Computed values

Mo2WS6 (Cm, No. 8); MACE-MPA-0+D3(BJ) (machine-learned potential); unit cell volume (18 atoms): 316.9 Å³; volume per atom: 17.60 Å³
K2InH2(BH4) (P21/m); r²SCANh; cell volume V: 671.2 Å³; number of formula units Z: 4
IrMgSr2O6 (I4/m, No. 87); DFT-r2SCAN; unit cell volume (20 atoms): 244.8 Å³; volume per atom: 12.24 Å³
ZnSb2 (C2221, No. 20); r²SCAN+rVV10; conventional cell volume (12 atoms): 388.0 Å³
VTa2NbC4 (P4/mmm, No. 123); DFT-PBE; unit cell volume (Z = 1): 86.37 Å³
NiMnCoRu (Pmmm, No. 47); DFT-PBE; conventional cell volume (Z = 1): 47.00 Å³
Ru2Mo2Ti3 (R-3m, No. 166); DFT-r2SCAN; unit cell volume (hexagonal axes, Z = 3): 315.4 Å³; volume per atom: 15.02 Å³
Al2CrO4 (Imma); DFT-r2SCAN; cell volume V (28 atoms): 271.9 Å³
SnZnLi2 (F-43m, No. 216); DFT-PBEsol; unit cell volume: 265.3 Å³; number of formula units Z: 4
ZnMgHgS2Se (Pm, No. 6); vdW-DF3-opt1; volume of the unit cell: 281.9 Å³; number of formula units Z: 2
MnP-type NiSi (Pnma); MACE-MPA-0 (machine-learned potential); cell volume (8 atoms): 96.61 Å³
BeZnSe2 (Pna21, No. 33); r²SCAN+rVV10; unit-cell volume (Z = 4): 314.1 Å³